Simulation summary

Crystal	Method	Remark	Result
Ru(0001) on YF3(010) (β-YF3 structure)	r2SCAN+rVV10	this method failed a lab check: a work of adhesion's change between two substrates	work of separation W_sep 0.460 J m⁻²; adhesion work (no more than twice the surface energy of the metal) 0.459 J m⁻²; contact angle 149 °
fcc Cu (111)/rhombohedral GaF3 (0001), fit 3	r2SCAN+rVV10	this method failed a lab check: work of separation	work of separation W_sep 1.04 J m⁻²